[r²SCAN with spin–orbit coupling] mercury(II) hydroxide nitrate (Hg(NO3)(OH)) in P21/c, p-type carriers (remark: The holes are so heavy that they may hop rather than move in bands, which the calculation assumes): absolute Seebeck coefficient S(T = 300 K) at doping level N = 1e+18 cm⁻³ = 764 uV/K, absolute Seebeck coefficient S(T = 300 K) at doping level N = 1e+19 cm⁻³ = 566 uV/K, absolute Seebeck coefficient S(T = 300 K) at doping level N = 1e+20 cm⁻³ = 368 uV/K, absolute Seebeck coefficient S(T = 300 K) at doping level N = 1e+21 cm⁻³ = 176 uV/K
[HSE06 with spin–orbit coupling] fergusonite yttrium niobate in C2/c, p-type carriers: absolute Seebeck coefficient S(T = 300 K) at doping level N = 1e+18 cm⁻³ = 610 uV/K, absolute Seebeck coefficient S(T = 300 K) at doping level N = 1e+19 cm⁻³ = 412 uV/K, absolute Seebeck coefficient S(T = 300 K) at doping level N = 1e+20 cm⁻³ = 224 uV/K, absolute Seebeck coefficient S(T = 300 K) at doping level N = 1e+21 cm⁻³ = 96 uV/K
[r²SCAN with spin–orbit coupling] InTe in R-3m, electrons (remark: The undoped crystal's own electrons and holes change the coefficient by 10 μV/K or more up to 10¹⁸ per cm³ at 600 K and up to 10¹⁹ at 900 K, and the second set's often at heavier doping and lower temperature too. Those values hang on the gap, and on giving electrons and holes the same relaxation time. r2SCAN usually makes a gap too narrow. HSE06 gives these bands a gap of 0.84 eV): absolute Seebeck coefficient S(T = 300 K) at doping level N = 1e+18 cm⁻³ = -429 uV/K, absolute Seebeck coefficient S(T = 300 K) at doping level N = 1e+19 cm⁻³ = -237 uV/K, absolute Seebeck coefficient S(T = 300 K) at doping level N = 1e+20 cm⁻³ = -85 uV/K, absolute Seebeck coefficient S(T = 300 K) at doping level N = 1e+21 cm⁻³ = -20 uV/K
[HSE06 with spin–orbit coupling] Na2S in Pnma, holes: absolute Seebeck coefficient S(T = 300 K) at doping level N = 1e+18 cm⁻³ = 618 uV/K, absolute Seebeck coefficient S(T = 300 K) at doping level N = 1e+19 cm⁻³ = 421 uV/K, absolute Seebeck coefficient S(T = 300 K) at doping level N = 1e+20 cm⁻³ = 240 uV/K, absolute Seebeck coefficient S(T = 300 K) at doping level N = 1e+21 cm⁻³ = 125 uV/K
[r²SCAN with spin–orbit coupling] As2Se2S in R3m, holes (remark: The undoped crystal's own electrons and holes change the coefficient by 10 μV/K or more up to 10¹⁸ per cm³ at 600 K and up to 10¹⁹ at 900 K, and the second set's often at heavier doping and lower temperature too. Those values hang on the gap, and on giving electrons and holes the same relaxation time. r2SCAN usually makes a gap too narrow. HSE06 gives these bands a gap of 0.97 eV): absolute Seebeck coefficient S(T = 300 K) at doping level N = 1e+18 cm⁻³ = 586 uV/K, absolute Seebeck coefficient S(T = 300 K) at doping level N = 1e+19 cm⁻³ = 390 uV/K, absolute Seebeck coefficient S(T = 300 K) at doping level N = 1e+20 cm⁻³ = 209 uV/K, absolute Seebeck coefficient S(T = 300 K) at doping level N = 1e+21 cm⁻³ = 72 uV/K
[HSE06 with spin–orbit coupling] Cd4Te3S in Pmm2, holes: absolute Seebeck coefficient S(T = 300 K) at doping level N = 1e+18 cm⁻³ = 416 uV/K, absolute Seebeck coefficient S(T = 300 K) at doping level N = 1e+19 cm⁻³ = 236 uV/K, absolute Seebeck coefficient S(T = 300 K) at doping level N = 1e+20 cm⁻³ = 106 uV/K, absolute Seebeck coefficient S(T = 300 K) at doping level N = 1e+21 cm⁻³ = 24 uV/K
[r²SCAN with spin–orbit coupling] orthorhombic zinc silicon nitride in Pna21, p-type carriers: absolute Seebeck coefficient S(T = 300 K) at doping level N = 1e+18 cm⁻³ = 690 uV/K, absolute Seebeck coefficient S(T = 300 K) at doping level N = 1e+19 cm⁻³ = 492 uV/K, absolute Seebeck coefficient S(T = 300 K) at doping level N = 1e+20 cm⁻³ = 298 uV/K, absolute Seebeck coefficient S(T = 300 K) at doping level N = 1e+21 cm⁻³ = 131 uV/K
[r²SCAN with spin–orbit coupling] orthorhombic lanthanum indate in Pnma, p-type carriers: absolute Seebeck coefficient S(T = 300 K) at doping level N = 1e+18 cm⁻³ = 577 uV/K, absolute Seebeck coefficient S(T = 300 K) at doping level N = 1e+19 cm⁻³ = 381 uV/K, absolute Seebeck coefficient S(T = 300 K) at doping level N = 1e+20 cm⁻³ = 206 uV/K, absolute Seebeck coefficient S(T = 300 K) at doping level N = 1e+21 cm⁻³ = 122 uV/K